Crystal & Space group & Case & Method & Remark & Result \\
\hline
KBaVS$_{4}$ (potassium barium vanadium sulfide) & #11 & - & r2SCAN+rVV10 & - & electron mass (along b) 1.1 m_e; electron mass (at 8° from the normal to the ab plane) 3.1 m_e; electron mass (at 8° from a) 4.1 m_e \\
intermetallic Ti$_{4}$NbBi$_{4}$ & #87 & - & DFT-PBEsol & - & bulk modulus 70 GPa \\
GaAl$_{3}$AsSb$_{3}$ & #25 & - & hybrid DFT (HSE06) & - & density 4.441 g/cm³; mean distance to the nearest neighbour 2.572 Å; lattice constant a 4.280 Å; lattice constant b 8.562 Å; lattice constant c 6.029 Å; mean distance from Ga to its 4 nearest neighbours 2.593 Å \\
SnNaBrCl$_{2}$ & #11 & - & r2SCAN+rVV10 & - & energy above hull 91 meV/atom; cohesive energy 3.13 eV/atom; density 3.50 g/cm³; formation energy with spin-orbit coupling -1.384 eV/atom \\
V$_{4}$I$_{5}$Br$_{3}$ & #8 & - & PBEsol+SOC & not the ground state & calculated band gap 0.82 eV \\
TiWNiAl & F-43m & - & DFT (r2SCAN) & - & lowest optical phonon at the zone centre (negative if imaginary) 166.9 cm⁻¹ \\
KInSe$_{2}$O$_{6}$ & #62 & at 300 K & DFT (r2SCAN) & - & cubic forces at classical thermal displacements percent of harmonic 17; four phonon percent of heat carrying phonons scattering 20; tunnelling percent of conductivity 23 \\
Cu$_{2}$InAlTe$_{4}$ (copper indium aluminum telluride) & #121 & point defect $\mathrm{V_{Te}}$, in the growth that favours it most & r2SCAN+rVV10 with HSE06 band edges & further charges may be stable & formation energy with Fermi level in mid gap 2.15 eV \\